Simulation summary

| Compound | Space group | Case | Method | Remark | Result |
|---|---|---|---|---|---|
| monoclinic In2HfI4Br2 | C2/m | - | r²SCAN+rVV10 shifted to the HSE06 gap | - | threshold energy for direct absorption of 1 per micrometer 2.94 eV; calculated onset–gap separation (E_onset − E_gap) 0.25 eV; threshold energy for direct absorption of 10 per micrometer 3.17 eV; direct-transition absorption coefficient α(589 nm) 0.00 per μm; ideal solar conversion efficiency of a 0.5 micron thick PV cell without phonon-assisted absorption 4.8 % |
| cubic Sr2ZrGeO6 | Fm-3m | electrons as charge carriers | HSE06 with spin–orbit coupling | - | thermopower S with 1e+18 carriers/cm³ at 600 K -685 uV/K; thermopower S with 1e+19 carriers/cm³ at 600 K -487 uV/K; thermopower S with 1e+20 carriers/cm³ at 600 K -294 uV/K; thermopower S with 1e+21 carriers/cm³ at 600 K -128 uV/K |
| orthorhombic Mg8Ag2In | Imm2 | - | r2SCAN meta-GGA | metallic, and in good metals electrons carry most of the heat | bulk-to-shear modulus ratio 2.25; speed of longitudinal sound waves 4.55 km s⁻¹; transverse elastic wave velocity vt 2.40 km s⁻¹; Debye velocity 2.68 km s⁻¹; Debye temperature θD 289 K; theoretical minimum κL 0.68 W/(m K) |
| orthorhombic Ca4(CN2)N2 | Pnma | Na substitutional on Ca, 4c site (0.38, 0.25, 0.88) | r²SCAN with HSE06 band edges | further charges may be stable | ZPL position for electron capture by a center of charge 0 1.96 eV; reorganisation energy λ for electron capture by a centre of charge 0 0.49 eV; mean phonon energy Eph for capture of an electron by the 0 charge state 54 meV; lower bound on the Huang–Rhys factor S for electron capture in charge state 0 9.0; classical nonradiative multiphonon (NMP) barrier for electron capture in charge state 0 1.11 eV; luminescence band maximum for radiative capture of an electron by the defect with charge 0 1.47 eV |